{"formula": "Au2Cu3In", "sg": "P-6m2", "xc": "PBEsol", "unit cell volume [Å³]": 92.51, "number of formula units Z": 1}